{"formula": "benitoite-type BaSi4O9", "case": "N substituting for O (N_O), 6k site at (0.4, 0.26, 0.25), growth conditions most favorable to the defect", "xc": "r²SCAN with HSE06 band edges", "defect formation energy of the +1 charge state for EF at the valence band edge [eV]": 2.14, "defect formation energy of the 0 charge state for EF at the valence band edge [eV]": 2.45, "defect formation energy of the -1 charge state for EF at the valence band edge [eV]": 4.56}
{"formula": "Bi4Cu3V2O14", "sg": "#2", "xc": "r2SCAN meta-GGA", "B/G": 1.89, "longitudinal wave velocity [km/s]": 3.75, "shear-wave speed cs [km/s]": 2.09, "average acoustic velocity [km/s]": 2.33, "ΘD [K]": 291, "lower limit of lattice thermal conductivity [W m-1 K-1]": 0.78}
{"formula": "BaMn(SeO4)2", "sg": "#148", "xc": "r²SCAN+U and HSE06", "frequency of the strongest IR mode [cm-1]": 850, "intensity of the strongest infrared line [km/mol]": 1982, "sum of IR intensities [km/mol]": 5012, "ωLO,max [cm-1]": 911}
{"formula": "Sr3HgPtO6", "sg": "#167", "xc": "r2SCAN meta-GGA", "in-plane (ab) electron effective mass [m_0]": 0.55, "effective mass of electrons along the crystallographic c axis [m_0]": 0.41}
{"formula": "Sr2Sc2Bi2S", "sg": "I4/mmm", "case": "(100) surface, 12.2 Å film", "xc": "HSE06 hybrid DFT", "remark": "doubtful: it includes the strain energy of another functional's geometry", "E_surf [J/m^2]": 0.6}
{"formula": "Ti2Ir3Pt3", "sg": "Pmmm", "xc": "r2SCAN meta-GGA", "mean Bader effective charge QB of Ti [e]": 1.67, "mean Bader effective charge QB of Ir [e]": -0.50, "mean Bader effective charge QB of Pt [e]": -0.61}
{"formula": "C28H24CoN18", "sg": "#2", "xc": "r²SCAN+rVV10", "elastic constant C45 [GPa]": -5.6, "elastic constant C46 [GPa]": 0.8, "elastic constant C56 [GPa]": 1.3}
{"formula": "monoclinic MoTe2", "xc": "DFT-LDA", "calculated VBM–CBM gap [eV]": 0.0, "measured": "MoTe2 (1T', P21/m): optical gap 0.06 eV (monolayer, mechanically exfoliated, approximate, FTIR absorption)"}
{"formula": "Si3As4", "sg": "#215", "xc": "r2SCAN meta-GGA", "bulk elastic modulus [GPa]": 66}
{"formula": "Sn3PbS8", "sg": "#89", "xc": "HSE06 hybrid DFT", "calculated VBM–CBM gap [eV]": 0.0}
{"formula": "Ca3Cd3PdO8", "sg": "R-3m", "xc": "r2SCAN meta-GGA", "distance to the convex hull [meV per atom]": 0.0, "cohesive energy per atom [eV atom⁻¹]": 4.36, "density [g/cm³]": 5.60}
{"formula": "Sr2WO4", "sg": "#139", "case": "(100) plane strained biaxially by +1%", "xc": "MACE-MPA-0 (machine-learned potential)", "E_strain [meV per atom]": 1.683, "average in-plane stress (tensile positive) [GPa]": 1.723}
{"formula": "SrCa3SiGeO8", "sg": "#5", "xc": "HISS", "transverse sound velocity vt of the polycrystalline aggregate [km/s]": 3.482, "ΘD (elastic) [K]": 481.9}
{"formula": "La2Te5", "sg": "#63", "xc": "r²SCAN+rVV10", "shear elastic modulus [GPa]": 24.9, "E [GPa]": 63.4, "transverse contraction ratio": 0.27, "density [g/cm³]": 6.77, "bulk modulus (K) [GPa]": 44.1, "universal anisotropy index A^U": 0.93}
{"formula": "AlMo4S8", "sg": "#160", "xc": "r2SCAN meta-GGA", "minimum aluminum–sulfur bond distance d_min [Å]": 2.27, "minimum molybdenum–sulfur bond distance d_min [Å]": 2.33}
{"formula": "Ca2PN3", "sg": "#64", "case": "temp. 600 K", "xc": "r2SCAN meta-GGA", "lattice heat conductivity [W m-1 K-1]": 3.9, "κL (isotopically pure) [W m-1 K-1]": 3.9, "κ_lat (grain size 100 nm) [W m-1 K-1]": 3.3, "lattice contribution to the thermal diffusivity [mm²/s]": 1.3, "CV/V [MJ/(m³ K)]": 2.95, "heat-capacity-weighted anharmonic linewidth (% of frequency)": 3.0}
{"formula": "Cs2KCrF6", "sg": "Fm-3m", "xc": "HSE06 hybrid DFT", "largest atomic spin magnetic moment [Bohr magnetons]": 2.862}
{"formula": "Fm-3m MgO(100) on Fd-3m MgRh2O4(100)", "xc": "r²SCAN+rVV10 with HSE06 band edges", "barrier height for holes going from MgO to MgRh2O4 [eV]": -0.541, "barrier height for electrons going from MgRh2O4 to MgO [eV]": 3.03}
{"formula": "K2Ag2SrCl6", "sg": "C2/m", "xc": "r²SCAN+rVV10", "effective mass of electrons at an angle of 8° to the normal of the (100) plane [m_0]": 0.44, "effective mass of electrons along the crystallographic b axis [m_0]": 0.51, "me* (8° from [001]) [m_0]": 0.60}
{"formula": "MoTeO6", "sg": "#148", "case": "antisite Mo on the Te sublattice (Mo_Te), in equilibrium with the host's decomposition products", "xc": "r²SCAN with HSE06 band edges", "defect formation energy of the +3 charge state for EF at the valence band edge [eV]": -3.80}
{"formula": "amorphous Al42.86N14.29O42.86", "case": "Cl interstitial (Cl_i), avg. over sites", "xc": "HSE06 hybrid DFT", "remark": "this method failed its lab check in oxides; a learned potential made the glass; only 3 of 6 sites gave a value", "U_eff (q = 0) [eV]": -0.31}
{"formula": "Ce2NiB10(201) slab", "sg": "#55", "case": "outermost layer 2 B, subsurface B", "xc": "r2SCAN meta-GGA", "vertical relaxation of surface boron (negative towards the centre of the slab) [Å]": -0.14}
{"formula": "NdN", "sg": "#186", "xc": "r²SCAN, harmonic", "softest optical mode frequency at the Γ point (r2SCAN, negative for an unstable mode) [cm-1]": 129, "highest optical phonon frequency at the Gamma point calculated with r2SCAN without LO/TO splitting [cm-1]": 409, "r2SCAN minimum phonon frequency ω_min over cell-doubling modes (< 0 if imaginary) [cm-1]": 55, "largest imaginary phonon frequency (r2SCAN, given as negative, 0 if none) [cm-1]": 0, "highest lattice vibrational frequency from the r2SCAN meta-GGA [cm-1]": 564, "centre of gravity of the r²SCAN vibrational density of states [cm-1]": 267}
{"formula": "Cu2NiGeO4", "sg": "P2/m", "case": "at 600 K", "xc": "r²SCAN+U", "cubic anharmonicity of the forces at classical thermal amplitudes as a percentage of the harmonic term": 22, "four-phonon percentage of the total scattering rate of heat-carrying phonons": 20, "coherences' conductivity κC as a percentage of total lattice thermal conductivity": 3}